- NiCu [Cmmm]: r2SCAN unit-cell volume (Z = 2) 43.80 Å³
- Hf2SrBaO6 [No. 225]: SevenNet-l3i5 (machine-learned potential) unit cell volume 581.1 Å³, number of formula units Z 4, volume per atom 14.53 Å³
- Ir12Co12Mn2B [No. 143]: r2SCAN unit cell volume 343.2 Å³, number of formula units Z 1
- In4Hf8N5 [No. 164]: r2SCAN cell volume V (Z = 1) 272.7 Å³